According to DFT-r2SCAN, YPt7Si2 in I4/mmm, No. 139 has an average Bader volume per Y atom of 12.1 Å3, an average Bader volume per Pt atom of 19.2 Å3 and an average Bader volume per Si atom of 7.6 Å3.
At the r2SCAN+rVV10 with HSE06 band edges level, O replacing Bi in La3Au3Bi4 in I-43d, No. 220 (in the growth limit that most favours this defect) shows a formation energy (charge +1, Fermi level at VBM) of 3.15 eV, a formation energy (charge 0, Fermi level at VBM) of 3.67 eV, a formation energy (charge -1, Fermi level at VBM) of 3.94 eV, a formation energy (charge -2, Fermi level at VBM) of 4.53 eV and a formation energy (charge -3, Fermi level at VBM) of 5.24 eV.